Calculated properties

Crystal & Symmetry & Case & Functional & Remark & Result \\
\hline
rhombohedral Al7S10 & R32 & p-type conduction & r2SCAN with spin–orbit coupling & - & 900 K Seebeck coefficient when doped to 1e+18 carriers per cubic centimeter 772 μV K⁻¹; 900 K Seebeck coefficient when doped to 1e+19 carriers per cubic centimeter 574 μV K⁻¹; 900 K Seebeck coefficient when doped to 1e+20 carriers per cubic centimeter 375 μV K⁻¹; 900 K Seebeck coefficient when doped to 1e+21 carriers per cubic centimeter 176 μV K⁻¹ \\
InGa4P2As3 & R3m & at 3 GPa & PBEsol & - & lowest ω_opt(Γ) (< 0 if imaginary) 39.53 cm⁻¹ \\
monoclinic Cu2CdSiSe2Te2 & C2 & -2% uniaxial strain along [001] & r2SCAN & - & calculated direct band gap 0.723 eV \\
rhombohedral Al6C3N2 & R-3m & H interstitial, in the growth that favours it most & r2SCAN with HSE06 band edges & further charges may be stable & E_f(q = +1, E_F = E_VBM) 0.40 eV; E_f(q = -1, E_F = E_VBM) 1.27 eV \\
monoclinic FrAm2F8 & C2/m & - & r2SCAN & - & shortest Am–F distance 2.25 angstrom; shortest Fr–F distance 3.04 angstrom \\
Ag2CdSiSeS3 & Cm & (110) surface, ending in half a plane of Cd over S, from the bulk band edges & HSE06 & - & surface ionization potential (IP) 6.1 eV \\
BaSm2FeS5 & I4/mcm & - & r2SCAN & - & cell volume per atom 23 A^3/atom \\
rhombohedral barium silicofluoride (BaSiF6) & R-3m & Al dopant on a Si site & r2SCAN with HSE06 band edges & further charges may be stable & zero-phonon line (ZPL) for electron capture at q = 0 7.53 eV; lattice reorganization energy λ (e⁻ capture, initial q = 0) 2.50 eV; avg. phonon energy (e⁻ capture at q = 0) 59 meV; Huang–Rhys factor S (lower bound, electron capture, q = 0) 42.1; classical barrier for nonradiative electron capture in the 0 charge state 2.54 eV; emission peak energy for radiative electron capture in charge state 0 5.04 eV \\
RuVO5 & Pbcm & - & r2SCAN+rVV10 & - & calculated E_g (direct) 0.50 eV \\
rhombohedral HfInS2 & R-3m & - & RPA@r2SCAN & - & formation energy per atom -1.3 eV atom⁻¹ \\
CuAl5S8 & F-43m & - & a thermal average over PBEsol's bands (fitted to HSE06's, with spin-orbit coupling) & - & hole conductivity effective mass (HSE06 bands) 1.425 m₀ \\
Sr4ZnIr3O12 & P-1 & - & r2SCAN & - & average partial charge on strontium by Bader partitioning 1.64 e; average partial charge on zinc by Bader partitioning 1.44 e; average partial charge on iridium by Bader partitioning 1.91 e; average partial charge on oxygen by Bader partitioning -1.14 e \\
triclinic Ti7Ta8PtC16 & P-1 & (013) face & r2SCAN & - & E_vac − E_F 3.9 eV \\
cubic MgZrCuAg & F-43m & - & r2SCAN & - & EPC constant λ 0.293; electron mean free path at 300 K 8.427 nm \\
tetragonal Sc5PtAg4 & P4/mmm & - & optB86b-vdW & doubtful: it includes the strain energy of another functional's geometry & formation energy per atom -0.5 eV atom⁻¹ \\
As2Te2S & P-1 & holes & HSE06 with spin–orbit coupling & - & max. power factor/τ (T = 300 K) 5.4 ×10¹⁰ W/(m K² s); max. power factor/τ (T = 600 K) 13 ×10¹⁰ W/(m K² s); max. power factor/τ (T = 900 K) 20 ×10¹⁰ W/(m K² s) \\